Simulation summary

Compound; Space group; Functional; Atomic volume [Å3/atom]
Ni8PdS8; Fm-3m; r2SCAN; 15.2